Calculated properties

rhombohedral Al4RhNiCo2 [No. 166]
functional: r2SCAN
logarithmic derivative of the magnetic moment with respect to volume: 1.54
modulus of hydrostatic compression: 176 GPa

trigonal stannous telluride (SnTe) [No. 156]
functional: mBEEF
remark: doubtful: it includes the strain energy of another functional's geometry
E_form: -0.15 eV/atom
experimental value: SnTe (NaCl structure (B1), Fm-3m): formation enthalpy = -61.2 kJ/mol (298 K)

GdSi2/Ge(111)
functional: r²SCAN with HSE06 band edges
remark: 4f levels left out
barrier height Φ_Bn: 0.435 eV
barrier height Φ_Bp: 0.218 eV

La2AgPb [Fm-3m]
functional: HSE06
remark: doubtful: the average over energy may be far from the value at the Fermi level itself, and can even change the other way
electronic DOS in a window of about ±0.4 eV centered on the Fermi energy: 0.676 states/eV per atom

rhombohedral AlGaLa2O6 [No. 148]
functional: HSE06
E_form: -3.12 eV/atom

Zn4PS2Br [I-42m], (101) surface
functional: r2SCAN
surface ionisation energy: 6.11 eV

tetragonal CuRh4Ni4 [No. 139]
functional: r2SCAN
interband imaginary permittivity ε″ at 0.5 eV: 104
interband imaginary permittivity ε″ at 0.75 eV: 90
interband imaginary permittivity ε″ at 1 eV: 78
interband imaginary permittivity ε″ at 1.25 eV: 58
interband imaginary permittivity ε″ at 1.5 eV: 46
interband imaginary permittivity ε″ at 2 eV: 28

Bi2Mo3O12 [C2/c]
functional: r²SCAN + SOC
r2SCAN+SOC band gap: 2.67 eV
experimental value: Bi2Mo3O12 (P21/c): band gap = 2.88 eV

rhombohedral ZrHfSiP [No. 160]
functional: PBEsol
stiffness matrix element C13: 127.8 GPa
stiffness matrix element C33: 197.7 GPa
stiffness matrix element C44: 110.8 GPa
ħω_p (directional average): 3.616 eV
bare in-plane plasma frequency ω_p,ab: 3.291 eV
bare c-axis plasma frequency ω_p,c: 4.190 eV

CdZnTe2(100) [P-4m2] [zincblende (110)]/InGaO3(10-12) [P63/mmc]
functional: r²SCAN+rVV10 with HSE06 band edges
valence band offset (CdZnTe2 relative to InGaO3): 3.02 eV
conduction band offset (CdZnTe2 relative to InGaO3): 1.25 eV

hexagonal Sr3Ba3Sb2N2 [No. 194]
functional: r²SCAN+rVV10
in-plane electron effective mass m*_ab: 0.61 m_e
m_e* along c: 0.41 m_e

orthorhombic AlHf2SiGe [No. 44]
functional: BLYP
electronic DOS in a window of about ±0.2 eV centered on the Fermi energy: 0.431 states/eV per atom

Ag4TiTe4 [I-42m]
functional: GW (G0W0 from PBEsol)
calculated largest energy gap near the Fermi level: 2.036 eV
calculated gap between the highest occupied and lowest unoccupied levels: 2.036 eV

orthorhombic Pd5Fe [No. 65], compare: mixture
functional: BEEF-vdW against the same mixture relaxed again
reaction energy for formation from competing phases with the BEEF-vdW functional: -5 meV/atom

monoclinic TeSe5 [No. 5], point defect As_Se, site 2b at 0 0.95 0.5
functional: DD-RSH-CAM
(+/-) CTL above the VBM: 0.54 eV
(+/-) CTL below the CBM: 0.81 eV

monoclinic yttrium oxysulphate (Y2O2(SO4)) [No. 15]
functional: r2SCAN
average on-site IFC (Y): 214 N/m
average on-site IFC (S): 1261 N/m
average on-site IFC (O): 309 N/m